Calculated properties

According to r²SCAN+U, AlCo2LaO5 (space group P3) has a net magnetic moment μ of 0.0 μB/atom. At the r²SCAN+rVV10 level, Au3RhSb2 (space group Pm) shows a net magnetic moment μ of 0.0 μB/atom.